| Formula | Space group | System | Functional | Remark | Result |
|---|---|---|---|---|---|
| C7H8N4S | P2_1, monoclinic | - | r2SCAN+rVV10 | - | K0 12 GPa |
| C5BCl2MnO5 | Fdd2, orthorhombic | at 1 GPa | optB88-vdW | doubtful | direction-averaged hole mass mh (harmonic mean) 6.628 m_e |
| potassium mercury manganese bromide (KHgMnBr5) | C2/c, monoclinic | - | HSE | - | calculated min. direct gap 2.55 eV; calculated band gap with SOC 2.52 eV |
| Y-Mo-Fe compound YMo2Fe2 | I4/mmm, tetragonal | - | r2SCAN + SOC | - | Fe orbital moment for magnetization along the c axis 0.027 Bohr magnetons |
| Hf4C2AsS | P-6m2, hexagonal | (11-20) facet, 5.0 Å film | optB88-vdW | - | work function Φ 3.91 eV |
| calcium titanium oxide (CaTi2O5) | Pbam, orthorhombic | Ca self-interstitial | r2SCAN with HSE06 band edges | further charges may be stable | number of unpaired electrons in the +2 charge state 0.00; number of unpaired electrons in the +1 charge state 1 |
| Hf2TiO6 | P42/mnm | - | r2SCAN+rVV10 | - | shear elastic modulus 111 GPa; Young modulus 288 GPa |
| Al-Nb-Mo compound Al4Nb7Mo | I4/mmm, tetragonal | - | r²SCAN | - | lowest zone-center optical phonon frequency (negative if imaginary) 65.17 1/cm |
| YNpGe2O8 | I-4m2, tetragonal | - | r²SCAN | - | magnetization 0.15 T |
| Mg3Pt3Ge | R-3m | - | HSE | - | volume per atom 17.1 Å³ per atom |
| Sc-Ru-Sn compound Sc2Ru3Sn | Cmmm, orthorhombic | - | r²SCAN | - | average interband contribution to Im(ε) in the 800–2500 nm range 21 |
| Ir-Zn-Sn compound Ir2ZnSn2 | Immm, orthorhombic | - | r²SCAN | - | density of states at the Fermi energy including spin-orbit interaction 0.39 per eV per atom |
| potassium nickel iron chloride (KNiFe2Cl8) | C2/m, monoclinic | - | r2SCAN+U+rVV10 | - | magnetization 0.27 T; degree of spin polarisation at the Fermi energy -100 % |
| zirconium tantalum niobium telluride (Zr2TaNbTe8) | P-3m1, trigonal | neutral Te vacancy defect (site 3 of 4), 36-atom cell | r2SCAN+D3(BJ) | doubtful: the cells may differ in a second way, such as a distortion that only some of them made, so their differences needn't come from the stated change | largest displacement magnitude among host-lattice atoms 0.405 Å |
| YCu3S3 | R-3 | - | r²SCAN | - | static dielectric constant 15.1 |
| ordered Hf0.75Ti1.25C | R3m, rhombohedral | - | r²SCAN | - | density 7.80 g/cm³; E_hull (compound itself excluded from the hull) 36 meV per atom; cohesive energy 6.81 eV per atom; D(EF) 0.35 per eV per atom |
| CuHg2BS4 | I-4 | S on B's site, in the growth that favours it most | r2SCAN with HSE06 band edges | - | formation energy in the +1 charge state with the Fermi level at the valence band maximum 2.35 eV; formation energy in the -1 charge state with the Fermi level at the valence band maximum 3.95 eV |
| thallium silver selenide (TlAgSe) | Pnma, orthorhombic | - | HSE06 + SOC | - | undoped Seebeck coefficient α at 600 K (scattering rate ∝ DOS) -738 μV/K; undoped Seebeck coefficient α at 900 K (scattering rate ∝ DOS) -490 μV/K |
| V6Pd3Ni2Ag | C2/m | - | HSE | - | formation energy from the elements -0.04 eV per atom |
| Sr-Mg-In compound SrMg6In6 | C2/m, monoclinic | neutral In antisite on the Mg site (site 2 of 2), 26-atom cell | HSE | - | DOS near EF (about ±0.4 eV) 0.326 states/eV per atom |
| SnVO2 | R-3m | (01-12) surface, ending in O over SnV | r²SCAN | - | outward displacement of the outermost O atoms relative to the slab centre -0.24 Å |
| copper vanadium oxide (CuV2O6) | P-1, triclinic | - | r²SCAN | - | density 3.93 g/cm³; E_hull (compound itself excluded from the hull) -5 meV per atom; cohesive energy 5.49 eV per atom |
| Zn2Mg2SeTe3 | R3m, rhombohedral | +1% uniaxial strain along [11-20] | HSE | - | lattice parameter a 4.364 Å; lattice parameter c 42.87 Å; density 4.487 g/cm³; mean nearest-neighbor separation 2.632 Å; minimum first-shell distance around Se 2.479 Å; maximum first-shell bond length around selenium 2.633 Å |
| sodium manganese chloride (Na2Mn2Cl7) | C2/m, monoclinic | - | r2SCAN+U+rVV10 | - | average manganese spin moment with its induced spin polarisation included 4.5 Bohr magnetons |